Calculated properties

* CdGeO3 (I-4): r2SCAN meta-GGA unit cell volume (Z = 8) 766.0 Å³
* Ni2PtFe (Cmmm): EAM (force field) unit cell volume (8 atoms) 91.56 Å³
* Pd4CaAs2 (P42/mnm): r2SCAN meta-GGA unit cell volume (14 atoms) 242.3 Å³, volume per atom 17.31 Å³
* SiP (C2/m): HSE06+D3(BJ) unit cell volume 458.0 Å³, number of atoms in the cell 24
* BiNaS2 (R-3m): r2SCAN+D3(BJ) unit cell volume (hexagonal axes, 12 atoms) 280.2 Å³
* Ti2MoCo9 (R3m): r2SCAN meta-GGA unit cell volume (hexagonal axes) 414.4 Å³, number of atoms in the cell 36
* Ga2AuCu3Ca4 (Cm): HSE06 hybrid DFT unit cell volume (20 atoms) 437.2 Å³
* Ba24In15AsP32 (P1): HSEsol unit cell volume 2103 Å³, number of atoms in the cell 72
* ULi4O5 (I4/m): r2SCAN+rVV10+SOC unit cell volume 195.4 Å³, number of formula units Z 2
* TaY2P3O (Immm): r2SCAN meta-GGA unit cell volume (14 atoms) 277.1 Å³
* tetragonal PdS: DFT (PBEsol) unit cell volume (16 atoms) 269.6 Å³
* BiLuO4 (C2/c): HSE06+D3 unit cell volume (24 atoms) 296.9 Å³
* AlMo (Cmmm): revTPSS unit cell volume 60.23 Å³, number of formula units Z 2
* WNb2HfN4 (Pmm2): DFT (PBEsol) unit cell volume 83.98 Å³, number of atoms in the cell 8, volume per atom 10.50 Å³
* CdPr3C (Pm-3m): SevenNet-l3i5 (machine-learned potential) unit cell volume 138.3 Å³, number of formula units Z 1
* AlGaHf4N2 (Amm2): PET-MAD-S 1.6 (machine-learned potential) unit cell volume (16 atoms) 249.3 Å³
* HP-Bi2O3: r2SCAN meta-GGA unit cell volume (Z = 4) 321.0 Å³
* monoclinic Nb6C5 (C2/m): LAK unit cell volume (Z = 2) 279.9 Å³
* Cd2ZnS3 (P3m1): r2SCAN meta-GGA unit cell volume (6 atoms) 140.2 Å³
* CoNb (P-6m2): DFT (PBEsol) unit cell volume 27.69 Å³, number of atoms in the cell 2
* GeSi2 (Imma): DFT-LDA unit cell volume (12 atoms) 246.3 Å³
* CuBiO2 (P21/m): r2SCAN+U+rVV10 unit cell volume 126.1 Å³, number of atoms in the cell 8
* Ir2VNb4Zr (P-4m2): DFT (PBEsol) unit cell volume 132.1 Å³, number of formula units Z 1, volume per atom 16.52 Å³
* HgNa4P2 (R-3m): MACE-MPA-0 (machine-learned potential) unit cell volume (hexagonal axes) 548.0 Å³, number of formula units Z 3, volume per atom 26.10 Å³
* Cu5FBr4 (I4/mmm): r2SCAN meta-GGA unit cell volume (Z = 2) 377.5 Å³
* In4PAs3 (R-3m): MACE-MPA-0 (machine-learned potential) unit cell volume (hexagonal axes) 547.8 Å³, number of formula units Z 3, volume per atom 22.83 Å³
* enargite-type Cu3PSe4: r2SCAN+rVV10 unit cell volume (Z = 2) 321.6 Å³
* Ag2Na (Fd-3m): vdW-DF-cx unit cell volume (24 atoms) 489.2 Å³
* NbTaVC3 (P3m1): DFT (PBE) unit cell volume 63.50 Å³, number of atoms in the cell 6, volume per atom 10.58 Å³
* In2Si2O7 (C2/m): HSE06 hybrid DFT unit cell volume (Z = 2) 263.6 Å³, volume per atom 11.98 Å³
* TlZr2C (R-3m): r2SCAN meta-GGA unit cell volume (hexagonal axes) 221.9 Å³, number of formula units Z 3
* Al7P5Sb2 (R3m): PET-OMat-S (machine-learned potential) unit cell volume (hexagonal axes, 42 atoms) 974.7 Å³